First-principles data

We ran DFT-HSE06 on a Na₂VO₈P₂(010) slab (space group P2₁/c, #14) (top layer Na, then O and O, from the bulk band edges) and found that its surface electron affinity is 2.47 eV.